First-principles data

Compound  Space group  Functional  Result
ordered In0.5Ga0.5Al2N2P  Cm, No. 8  SevenNet-l3i5 (machine-learned potential)  unit cell volume 346.4 Å³; number of atoms in the cell 24; volume per atom 14.43 Å³
CaTiF$_{6}$ (calcium hexafluorotitanate)  Fm$\bar{3}$m  PET-OMAD-S (machine-learned potential)  cell volume V (32 atoms) 556.4 Å³
TiAs  P4/nmm  HSE  volume of the conventional unit cell 67.20 Å³; number of formula units Z 2
YNaS2  P2/m  DFT-LDA  conventional cell volume 178.4 Å³; number of formula units Z 2
NaCl-type lanthanum phosphide  -  r²SCAN  unit cell volume (8 atoms) 223.9 Å³; volume per atom 27.99 Å³
Cu3NiAl4  P4/mmm  r²SCAN  unit cell volume 100.5 Å³; number of formula units Z 1; volume per atom 12.56 Å³
La3GaO  P4/mmm  SCAN+rVV10  cell volume 119.0 Å³; number of atoms in the cell 5
CdMnSi  P4/nmm  HSEsol  unit cell volume (Z = 2) 107.0 Å³
ZrAu$_{4}$Ag  C2/m  GGA-PBEsol  conventional cell volume (12 atoms) 211.1 Å³; volume per atom 17.59 Å³
Li2CuSb  F-43m  GGA-PBEsol  unit cell volume 244.8 Å³; number of atoms in the cell 16; volume per atom 15.30 Å³
K2NiF4-type calcium orthogermanate  I4/mmm  vdW-DF-cx  unit cell volume (14 atoms) 167.0 Å³; volume per atom 11.93 Å³
TiNbRu  I4mm  r²SCAN  unit-cell volume 94.74 Å³; number of atoms in the cell 6
huntite-type gadolinium iron borate  -  GGA-PBE  conventional cell volume (hexagonal axes, 60 atoms) 618.6 Å³
stannite copper zinc silicon sulfide  I$\bar{4}$2m  r²SCAN  volume of the conventional unit cell 286.1 Å³; number of formula units Z 2
Ta$_{2}$Ni$_{12}$Si$_{7}$  P$\bar{3}$  MACE-MPA-0 (machine-learned potential)  volume of the unit cell 253.0 Å³; number of atoms in the cell 21; volume per atom 12.05 Å³
IrNiCuAl$_{3}$  P4mm  r²SCAN  unit-cell volume 76.11 Å³; number of atoms in the cell 6